DFT results

We ran r2SCAN on Ga₂Sc₇Te₂ (space group Imm2) and found that its states at the Fermi level is 0.58 per eV per atom.
We ran r2SCAN on Al₂PdPt₂ZnZr₃ (space group Amm2) and found that its bulk modulus is 157 GPa.